Formula & Space group & Functional & Total magnetic moment [μB/formula unit] \\
\hline
CaInF5 & C2/c & DFT-r2SCAN & 0.00 \\
HfZn$_3$ & Pm$\bar{3}$m & r2SCAN+rVV10 & 0.00 \\